First-principles data

compound, space group, method, average interband dielectric loss factor ε″ over the 800–2500 nm band
InRhY2, P4/mmm, r²SCAN, 29
La2MgRh4Si3, P-4m2, r²SCAN, 33